First-principles data

When Co2MgCsO6 [P-1, #2] is calculated with DFT (r2SCAN), the unit cell volume is 296.6 Å³, the number of atoms in the cell is 20 and the volume per atom is 14.83 Å³. We ran r2SCAN+rVV10 on BiB2Se6 [P2/c, #13] and found that its unit cell volume (36 atoms) is 993.6 Å³. We ran DFT (PBE) on Cd2Rh [P4/mmm, #123] and found that its unit cell volume is 64.26 Å³ and its number of atoms in the cell is 3. We ran r2SCAN+SOC on Zr4W [I4/m] and found that its unit cell volume is 216.3 Å³, its number of atoms in the cell is 10 and its volume per atom is 21.63 Å³. When NiRhIrHf [Pmmm, #47] is calculated with DFT-LDA, the unit cell volume (4 atoms) is 55.54 Å³ and the volume per atom is 13.89 Å³. We ran DFT (PBEsol) on Ti2InC [P63/mmc] and found that its unit cell volume (Z = 2) is 117.3 Å³ and its volume per atom is 14.67 Å³. We ran DFT (PBEsol) on CuZnGa2In2O8 [Pm, #6] and found that its unit cell volume (Z = 1) is 163.3 Å³. We ran r2SCAN+D4 on AlLiSiO4 [I-4, #82] and found that its unit cell volume (14 atoms) is 158.9 Å³. We ran BEEF-vdW on PdPtTa2 [Cmmm, #65] and found that its unit cell volume is 132.5 Å³ and its number of formula units Z is 2. When C9H17B9FeO2 [P-1, #2] is calculated with r2SCAN+rVV10, the unit cell volume (Z = 2) is 699.2 Å³. We ran PET-OMAD-S+D3(BJ) (machine-learned potential) on NaCa2BiO [P4/mmm] and found that its unit cell volume (Z = 1) is 101.4 Å³. We ran PET-OMAD-S (machine-learned potential) on Pb2SSe [P4mm, #99] and found that its unit cell volume is 108.5 Å³ and its number of formula units Z is 1. When NiCuMoTi3 [I4/mmm, #139] is calculated with EAM (force field), the unit cell volume is 365.6 Å³ and the number of formula units Z is 4. When CuRbCl2 [C2/c, #15] is calculated with r2SCAN+rVV10, the unit cell volume (16 atoms) is 409.8 Å³. When elemental ruthenium (Ru) [Cmcm, #63] is calculated with SevenNet-l3i5 (machine-learned potential), the unit cell volume is 55.77 Å³ and the number of atoms in the cell is 4. When IrKSe2 [P-3m1, #164] is calculated with SevenNet-0 (machine-learned potential), the unit cell volume (Z = 1) is 97.08 Å³. We ran DFT (r2SCAN) on BaFe2S4 [P4/nbm] and found that its unit cell volume (14 atoms) is 347.9 Å³ and its volume per atom is 24.85 Å³. We ran PBE0 on alpha-sodium vanadium trioxide and found that its unit cell volume is 570.4 Å³, its number of formula units Z is 8 and its volume per atom is 14.26 Å³. When Hg2Mg2S2SeTe [Cm, #8] is calculated with hybrid DFT (HSE06), the unit cell volume (16 atoms) is 440.4 Å³. When trigonal iron thiogallate is calculated with r2SCAN+rVV10, the unit cell volume (7 atoms) is 139.9 Å³ and the volume per atom is 19.98 Å³. We ran DFT (PBEsol) on Ti3Zr2HfN6 [C2/m, #12] and found that its unit cell volume (Z = 2) is 253.2 Å³. When Ir3Y4 [R-3m, #166] is calculated with DFT (r2SCAN), the unit cell volume (hexagonal axes, Z = 3) is 471.2 Å³ and the volume per atom is 22.44 Å³. When AuAgTe2 [C2/m, #12] is calculated with HISS (remark: doubtful: it relaxed to a cell whose proportions differ from the given one's by over 8%), the unit cell volume is 228.9 Å³ and the number of formula units Z is 2. When C2H12F6N6Ti [C2/m] is calculated with rVV10, the unit cell volume is 521.7 Å³ and the number of atoms in the cell is 54. We ran r2SCAN+D3 on In2Na2GeS6 [Cc, #9] and found that its unit cell volume is 1095 Å³, its number of formula units Z is 4 and its volume per atom is 24.89 Å³. We ran DFT (r2SCAN) on ZnRh8Cr2 [C2/m, #12] and found that its unit cell volume is 299.0 Å³ and its number of formula units Z is 2. We ran revTPSS on hafnium(IV) silicate (HfSiO4) [R-3m, #166] and found that its unit cell volume (hexagonal axes) is 168.0 Å³ and its number of formula units Z is 3. When HfSrTe6 [Amm2, #38] is calculated with PBE+D3(BJ), the unit cell volume is 463.3 Å³ and the number of atoms in the cell is 16. We ran DFT (r2SCAN) on Ta2Si2N5 [P63/mmc] and found that its unit cell volume (Z = 2) is 193.7 Å³. When InGaAs2 [Pca21] is calculated with r2SCAN+rVV10, the unit cell volume is 807.0 Å³, the number of formula units Z is 8 and the volume per atom is 25.22 Å³. When rock-salt MgS [Fm-3m] is calculated with PET-OMAD-S (machine-learned potential), the unit cell volume (Z = 4) is 138.8 Å³. When CeSi [P4/mmm] is calculated with DFT (r2SCAN), the unit cell volume is 45.82 Å³ and the number of atoms in the cell is 2.